Cd in Ag at 500 K / r²SCAN / grain-boundary segregation free energy ΔG_seg: -0.089 eV / strongest segregation energy: -0.148 eV / ΔV per solute atom: 2.56 Å3